r2SCAN + spin-orbit coupling gives tetragonal SnCdHgSe₄ (space group No. 82) a VB split-off energy of 0.34 eV, a VB spin splitting of 0.00 meV, a valence-band spin-splitting strength α_v of 0.21 eV Å, a conduction-band spin splitting of 0.00 meV and a CB spin-splitting coefficient α of 0.06 eV Å.
r2SCAN + spin-orbit coupling predicts that BaSrO2 (space group R-3m) has a VB split-off energy of 0.18 eV, a VB spin splitting of 0.00 meV, a valence-band spin-splitting strength α_v of 0.00 eV Å, a conduction-band spin splitting of 0.00 meV and a CB spin-splitting coefficient α of 0.00 eV Å.
r2SCAN + spin-orbit coupling predicts that orthorhombic copper(I) dicyanamide (space group No. 63) has a VB split-off energy of 0.083 eV, a VB spin splitting of 0.00 meV, a valence-band spin-splitting strength α_v of 0.00 eV Å, a conduction-band spin splitting of 0.00 meV and a CB spin-splitting coefficient α of 0.00 eV Å.
r2SCAN + spin-orbit coupling predicts that Cd4AsTe2I (space group I-42m) has a VB split-off energy of 0.59 eV, a VB spin splitting of 0.00 meV and a conduction-band spin splitting of 0.00 meV.
r2SCAN + spin-orbit coupling gives monoclinic Cd₂Cs₂Se₂S (space group No. 12) a VB split-off energy of 0.21 eV, a VB spin splitting of 0.00 meV, a valence-band spin-splitting strength α_v of 0.00 eV Å, a conduction-band spin splitting of 0.00 meV and a CB spin-splitting coefficient α of 0.00 eV Å.
r2SCAN + spin-orbit coupling predicts that cubic BeZn₃Te₄ (space group No. 215) has a VB split-off energy of 0.87 eV, a VB spin splitting of 0.00 meV and a conduction-band spin splitting of 1 meV.
r2SCAN + spin-orbit coupling gives NiAs-type magnesium selenide a VB split-off energy of 0.41 eV, a VB spin splitting of 0.00 meV, a valence-band spin-splitting strength α_v of 0.00 eV Å, a conduction-band spin splitting of 0.00 meV and a CB spin-splitting coefficient α of 0.00 eV Å.
r2SCAN + spin-orbit coupling predicts that tetragonal tin diselenide (space group No. 122) has a VB split-off energy of 0.34 eV, a VB spin splitting of 12 meV, a valence-band spin-splitting strength α_v of 0.26 eV Å, a conduction-band spin splitting of 0.00 meV and a CB spin-splitting coefficient α of 0.09 eV Å.